At the harmonic phonons (r²SCAN+U, with PBEsol+U's Born charges) level, RbMoO(PO4)Cl (P4/nmm) shows a minimum Γ-point optical phonon frequency using r2SCAN with a Hubbard U correction (imaginary modes negative) of 15 1/cm, a highest Γ-point phonon frequency without LO-TO splitting (r2SCAN+U) of 1139 1/cm, a lowest phonon frequency at cell-doubling wave vectors (r2SCAN+U, negative if imaginary) of 15 1/cm, an imaginary soft-mode frequency from r2SCAN with a Hubbard U correction (most negative value, 0 if none) of 0 1/cm, a highest r2SCAN+U phonon frequency of 1167 1/cm and an average phonon frequency (r2SCAN+U) of 397 1/cm.
At the harmonic phonons (r²SCAN+U, with PBEsol+U's Born charges) level, tetragonal U2BaO6 (P4/mmm, #123) shows a minimum Γ-point optical phonon frequency using r2SCAN with a Hubbard U correction (imaginary modes negative) of 78 1/cm, a highest Γ-point phonon frequency without LO-TO splitting (r2SCAN+U) of 730 1/cm, a lowest phonon frequency at cell-doubling wave vectors (r2SCAN+U, negative if imaginary) of 26 1/cm, an imaginary soft-mode frequency from r2SCAN with a Hubbard U correction (most negative value, 0 if none) of 0 1/cm, a highest r2SCAN+U phonon frequency of 810 1/cm and an average phonon frequency (r2SCAN+U) of 261 1/cm.